Calculated properties

When Fe3Co2Ni3 (space group P4mm) is calculated with DFT-r2SCAN, the cell volume V (8 atoms) is 88.86 Å³ and the volume per atom is 11.11 Å³. When Al$_2$PSb (space group P3m1) is calculated with DFT-PBEsol, the unit-cell volume is 98.36 Å³ and the number of formula units Z is 1.